First-principles data

| Crystal | Space group | Functional | Result |
|---|---|---|---|
| BiIn2AgS2 | I-4m2 | PBEsol+D3(BJ) | conventional cell volume 324.8 Å³; number of formula units Z 2 |
| GaAuSc | Pnma | r2SCAN | unit-cell volume 219.5 Å³; number of atoms in the cell 12 |
| CuGe4SSe4 | R3m | PBEsol | unit cell volume (hexagonal axes, Z = 3) 628.8 Å³ |
| CrFe2Si | I4/mmm | PBEsol | unit-cell volume 84.34 Å³; number of atoms in the cell 8 |
| Cu4CaO3 | Pmma | r2SCAN | conventional cell volume 940.8 Å³; number of formula units Z 10; volume per atom 11.76 Å³ |
| Ca2NiO3Br | P4/nmm | r²SCAN+D3(BJ) | volume of the conventional unit cell 204.9 Å³; number of formula units Z 2 |
| Al3ZnTi2 | Cmmm | PBEsol | unit-cell volume (Z = 2) 183.3 Å³ |
| NbTa2 | P-3m1 | r2SCAN | volume of the unit cell 54.20 Å³; number of formula units Z 1 |
| GaIn3As4 | Cm | PBE+D3(BJ) | unit cell volume 438.0 Å³; number of formula units Z 2; volume per atom 27.38 Å³ |
| Sn3O4 | Aea2 | r2SCAN | unit cell volume (28 atoms) 469.6 Å³ |
| InNiRhMg | F-43m | rVV10 | volume of the unit cell 252.4 Å³; number of atoms in the cell 16; volume per atom 15.77 Å³ |
| trigonal BaSi2 | P-3m1 | PBEsol | cell volume V (3 atoms) 73.17 Å³ |
| In5PAs3Sb | Cm | PBEsol | cell volume (20 atoms) 576.5 Å³ |
| Al2Pt2CoCrTi2 | Pmmm | PBEsol | unit cell volume (Z = 1) 108.6 Å³; volume per atom 13.57 Å³ |
| Cu4PtPd5 | P2/m | EAM (force field) | unit cell volume 138.1 Å³; number of formula units Z 1 |
| AuPd3 | Cmmm | PBEsol | unit cell volume 121.2 Å³; number of formula units Z 2 |
| AsTe | Cmcm | rev-vdW-DF2 | unit cell volume 212.9 Å³; number of formula units Z 4 |
| In2NiSe4 | P1 | r²SCAN+rVV10 | conventional cell volume (Z = 1) 182.2 Å³ |
| CdAgNa2Br6 | P1 | r²SCAN+rVV10 | cell volume 281.4 Å³; number of atoms in the cell 10 |
| ordered Mg0.5Zn0.5Ti | P4mm | WC | volume of the conventional unit cell (4 atoms) 67.36 Å³ |
| AuRb3Br2 | Immm | r2SCAN | unit cell volume (12 atoms) 501.8 Å³ |
| Pb2SnZnS4 | Pm | HSE06 | volume of the unit cell 230.2 Å³; number of atoms in the cell 8 |
| RhCoPt2 | R-3m | MACE-MPA-0 (machine-learned potential) | unit cell volume (hexagonal axes) 172.7 Å³; number of formula units Z 3 |
| CrAsO4 | I-4 | PBE | cell volume V (Z = 2) 210.3 Å³ |